{"formula": "CdTe", "case": "Si interstitial migration, doubly positive", "xc": "HSE06", "migration barrier (in all three dimensions) [eV]": 0.77}